Calculations on orthorhombic Cs2PdTe2 (Immm) with r2SCAN meta-GGA yield a formation energy of -0.98 eV per atom.
With r2SCAN meta-GGA, we obtain for orthorhombic Li3CrO4 (lithium chromate(V)) (Pmn21) a density of 2.74 g/cm³, an energy above competing phases of -42 meV/atom and a cohesive energy of 4.65 eV/atom.
With r2SCAN, against HSE06's band edges, we obtain for C_N in monoclinic Li5TiN3 (C2/m) a defect's donor level, below the conduction-band bottom of 2.54 eV, a dopant's acceptor level above the valence-band top of 1.41 eV and a defect's deepest level, from the nearer band edge of 1.33 eV.
Calculations on monoclinic CoPdNi2 (C2/m) ([100] axis strained uniaxially by +1%) with PET-OMat-S (machine-learned potential) yield an energy relative to the unstrained cell of 0.924 meV/atom and a uniaxial stress, positive in tension of 2.445 GPa.
With r2SCAN+U, we obtain for cubic PbCr2O4 (Fd-3m) a net magnetic moment of 0.86 μB per atom.
Calculations on tetragonal CsInO2 (I-42d) with GGA-PBE yield a density of 5.31 g/cm³, an energy above competing phases of -19 meV/atom and a cohesive energy of 3.78 eV/atom.
Calculations on rhombohedral LiMnF3 (R3c) with r2SCAN+U yield a formation energy of -3.03 eV per atom.
Calculations on rhombohedral Sr3Pb4Te7 (R3) with r2SCAN+rVV10 yield a mean electron effective mass of 0.40 electron masses.
With Boltzmann equation in PBEsol, we obtain for β-vanadyl phosphate (temperature: 300) a mean lattice thermal conductivity at 300 K by the Boltzmann equation in PBEsol of 4.50 W/(m K), a lattice thermal conductivity in its worst direction at 300 K by the Boltzmann equation in PBEsol of 1.45 W/(m K), a ratio of the best direction's lattice thermal conductivity to the worst's at 300 K by the Boltzmann equation in PBEsol of 4.81, a mean width of the phonons, as a share of their frequency, at 300 K by the Boltzmann equation in PBEsol of 2.1 % and a share of the lattice thermal conductivity that is tunnelling between modes at 300 K by the Boltzmann equation in PBEsol of 12 %.
Calculations on NbRuPtIr (P4mm) with GGA-PBE yield a density of states within about 0.2 eV of the Fermi level of 0.731 states/eV per atom and a mean Fermi velocity of 4.040 10⁵ m/s.
In experiments on unstrained GaP (zinc blende, F-43m), the band gap is 2.26 eV (indirect). With rSCAN, we obtain for zinc blende gallium phosphide (F-43m) ((001)-plane biaxial strain: -0.75%) a calculated band gap of 1.82 eV.
With r2SCAN meta-GGA, we obtain for tetragonal Mg6N2Te3 (I4/mmm) a density of 4.30 g/cm³ and a cohesive energy of 3.31 eV/atom.